* tetragonal LaOs2GeSi (I4mm, tetragonal): r²SCAN+rVV10 formation energy -0.6 eV/atom
* tetragonal Re2AlSi2 (I4/mmm, tetragonal): r2SCAN meta-GGA formation energy -0.4 eV/atom
* cubic Nb4Co8Al3Si (Pm-3m, cubic): r2SCAN meta-GGA formation energy -0.5 eV/atom
* Ag6V2F9 (P-1): r²SCAN+U formation energy -1.9 eV/atom
* hexagonal HfTaNb2N4 (P-6m2, hexagonal): r2SCAN meta-GGA formation energy -1.4 eV/atom
* tetragonal LiBeN (P4/nmm, tetragonal): DFT (PBE) formation energy -0.8 eV/atom
* YMnI (P-3m1): r²SCAN+rVV10 formation energy -0.8 eV/atom
* K3NaCr2O8 (P-3m1): r2SCAN meta-GGA formation energy -2.1 eV/atom